According to r2SCAN meta-GGA, AuAg5Ca6 (Cmmm) has a bare Drude plasma energy of 5.90 eV, a lowest unscreened intraband plasma energy over electric-field directions of 5.85 eV, a lowest plasmon excitation energy of 10.25 eV, a plasmonic quality factor −ε_1/ε_2 at 633 nm of 0.89, a solar absorptance α_s (opaque) of 29 % and a daylight transmittance of a 10 nm film of 50 %. At the r2SCAN+rVV10 level, Y4SnTe2S (Imma) shows a bare Drude plasma energy of 3.23 eV, a lowest unscreened intraband plasma energy over electric-field directions of 2.93 eV, a lowest plasmon excitation energy of 15.73 eV, a solar absorptance α_s (opaque) of 59 %, a daylight transmittance of a 10 nm film of 46 % and a width of the hyperbolic frequency range of 0.00 eV. According to r2SCAN meta-GGA, PdZr5 (Cmmm) has a bare Drude plasma energy of 3.66 eV, a lowest unscreened intraband plasma energy over electric-field directions of 2.93 eV, a lowest plasmon excitation energy of 16.28 eV, a plasmonic quality factor −ε_1/ε_2 at 633 nm of 0.42, a solar absorptance α_s (opaque) of 35 % and a daylight transmittance of a 10 nm film of 25 %. According to r2SCAN meta-GGA, AgLi2Ge (R-3m) has a bare Drude plasma energy of 4.48 eV, a lowest unscreened intraband plasma energy over electric-field directions of 2.37 eV, a lowest plasmon excitation energy of 13.00 eV, a plasmonic quality factor −ε_1/ε_2 at 633 nm of 1.1, a solar absorptance α_s (opaque) of 42 % and a daylight transmittance of a 10 nm film of 57 %.